formula  space group  system  functional  result
Y$_{2}$InN  R-3m, #166  -  r²SCAN  zz component of the Y electric-field-gradient tensor in its principal axis system 1.94 ×10²¹ V/m²; EFG asymmetry parameter η at the Y site 0.00; zz component of the In electric-field-gradient tensor in its principal axis system -30.8 ×10²¹ V/m²; EFG asymmetry parameter η at the In site 0.00; abs(C$_{Q}$) for In 575 MHz; highest NQR transition frequency for In 95.9 MHz
LaLuY$_{2}$O$_{6}$  Pm, #6  uniaxially strained by +1% along [100]  r2SCAN+rVV10+SOC  E(ε) − E(0) 0.538 meV atom⁻¹; uniaxial normal stress (compression negative) 1.242 GPa
KBa$_{5}$Ni$_{6}$O$_{18}$  P-62m, #189  double counting: following, bands: r2scan, kelvin: 600  r2SCAN+DMFT at 600 K, paramagnetic  PM-state E$_{gap}$ (DMFT) 0.0 eV; DFT+DMFT mass enhancement factor 1.02; coefficient of the T-linear electronic heat capacity per formula unit in DMFT 73.3 mJ/(mol K²); maximum persistent local moment μ$_{loc}$ (one Cartesian component, paramagnetic DMFT) 0.05 Bohr magnetons; largest DMFT instantaneous on-site magnetic moment (z component) 1.17 Bohr magnetons
Pd$_{2}$IrSe$_{2}$  Ibam, #72  -  r²SCAN  formation energy -0.2 eV per atom
LaMg$_{3}$Pd$_{2}$  P6/mmm, #191  -  r²SCAN  incompressibility 69 GPa
CaNiRhP$_{2}$  I4/mmm, #139  -  r²SCAN  ρλ figure of merit along the worst transport axis 134 ×10⁻¹⁶ Ω m²
Cu3PSe4  I-42m  -  GGA-PBEsol  c$_{44}$ 39.77 GPa; ν$_{H}$ 0.333; polycrystalline P-wave velocity 4.518 km s⁻¹; polycrystalline transverse sound velocity 2.259 km s⁻¹; Θ$_{D}$ (elastic) 277.5 K
ZnSe2O5  Pbcn  (010) surface, ending in ZnO3 over 2 Se  r²SCAN  outward displacement of the outermost O atoms relative to the slab centre 0.10 Å; outward displacement of the outermost Zn atoms relative to the slab centre -0.30 Å
CeAgPb  P6$_{3}$mc, #186  -  GGA-PBEsol  volume 25 Å³ per atom
CuInTeS (110) surface  Cc, #9  top layer Cu, then S and, on the other side, top layer Te, then In  r2SCAN+rVV10  surface energy averaged over both terminations 0.54 J/m2; average isotropic surface stress (positive = tensile) 0.1 N/m
Sr$_{2}$RuNbO$_{6}$  I4/m, #87  T = 600 K  r²SCAN  κ$_{L}$ 2.4 W/m-K; k$_{L}$ (no isotope scattering) 2.4 W/m-K; κ$_{ph}$ with boundary scattering for 100 nm grains 2.3 W/m-K; phononic thermal diffusivity 0.77 mm²/s; isochoric volumetric heat capacity 3.10 MJ/(m³ K); heat-capacity-weighted anharmonic linewidth-to-frequency ratio in percent 6.2
AgCuInGaTe$_{4}$  I-4, #82  point defect O$_{\mathrm{i}}$  r2SCAN+rVV10, against HSE06's band edges  defect acceptor level above the valence band edge 0.83 eV; min(E$_{T}$ − E$_{V}$, E$_{C}$ − E$_{T}$) for the deepest defect level 0.28 eV
Ca$_{3}$SeS$_{2}$  P-3m1, #164  point defect F$_{\mathrm{S}}$  HSE  donor level (+1/0) above E$_{v}$ 3.06 eV; donor level (+1/0) below E$_{c}$ 0.05 eV
(H$_{3}$O)C$_{2}$O$_{2}$Cl$_{3}$·5H$_{2}$O  P-1, #2  -  HSE  calculated direct band gap 6.31 eV; calculated E$_{g}$^SOC 6.31 eV
Pb4Zn2S3Se3  C2/m  -  HSE  formation energy -0.6 eV per atom
CuAsO$_{4}$  C2/m, #12  point defect V$_{\mathrm{Cu}}$, equilibrated with the crystal's decomposition phases  r2SCAN+rVV10 with HSE06 band edges  formation energy E$_{f}$ of the defect with charge +3 for a Fermi level at the top of the valence band 0.94 eV; formation energy E$_{f}$ of the defect with charge +2 for a Fermi level at the top of the valence band 1.34 eV; formation energy E$_{f}$ of the defect with charge 0 for a Fermi level at the top of the valence band 2.99 eV; formation energy E$_{f}$ of the defect with charge -1 for a Fermi level at the top of the valence band 4.96 eV
ZrTaCo2Ir2Zn2  P-4m2  -  r²SCAN  ρλ figure of merit along the worst transport axis 20.2 ×10⁻¹⁶ Ω m²
Ca$_{2}$SnO$_{4}$  Pbam, #55  O 1s core level, reference: IrO2, in space group 136  r²SCAN  E$_{B}$ referred to the valence-band maximum (VBM) 527.60 eV; binding energy shift ΔE$_{B}$ -2.40 eV; initial-state core-level shift -4.08 eV; final-state relaxation component of ΔBE 1.68 eV
ScMnPd2  P4/mmm  -  r²SCAN  DOS at the Fermi level 0.50 per eV per atom
C$_{18}$H$_{26}$N$_{2}$O$_{20}$Yb$_{2}$  P-1, #2  -  r2SCAN+rVV10 shifted to the HSE06 gap  index of refraction at 52° to the b-axis for a wavelength of 589 nm 1.47; index of refraction at 38° to the b-axis for a wavelength of 589 nm 1.62; real part of the refractive index at 589 nm with the electric field 38° off the a axis 1.65
BaCa$_{2}$Ge$_{4}$  Immm, #71  -  r²SCAN  G-modulus 31.6 GPa; Young modulus 77.1 GPa; transverse contraction ratio 0.22; calculated density 4.61 g/cm^3; inverse volume compressibility 45.5 GPa; elastic anisotropy index Aᵁ 0.23
Sr2YPdO6  P21/c  -  r²SCAN  46 component of the elastic stiffness tensor in Voigt notation 4.6 GPa
Ga$_{3}$AlN$_{4}$  Cm, #8  -  LAK  electron effective mass 0.23 m₀
La$_{3}$CrAlS$_{7}$  P6$_{3}$, #173  point defect O$_{\mathrm{i}}^{0}$, supercell of 24 atoms  r²SCAN  total spin magnetic moment of the cell 8 Bohr magnetons; maximum spin magnetic moment on a single atom 3.515 Bohr magnetons